DFT results

r2SCAN+rVV10, against HSE06's band edges gives substitutional germanium on the arsenic site in zircon-type DyAsO4 (remark: 4f levels left out) an ionization energy of the deepest defect level, measured from the nearer band edge of 1.71 eV and a dopant acceptor ionization energy E_A − E_V of 1.71 eV.